Computed values

Compound & Space group & Case & Theory & Lowest zone-center optical phonon frequency (negative if imaginary) [cm⁻¹] \\
\hline
HfVN2 & P-6 & - & PET-MAD-S 1.6 (machine-learned potential) & 133.0 \\
In$_{2}$Ga$_{2}$As$_{3}$Sb & P3m1, no. 156 & pressurized to 2 GPa & DFT-r2SCAN & 27.85 \\
SrRbH2F & P4/mmm & - & CAM-B3LYP & -42.76 \\
TaNb$_{6}$WC$_{4}$ & P3m1, no. 156 & - & PET-OMAD-S (machine-learned potential) & 29.89 \\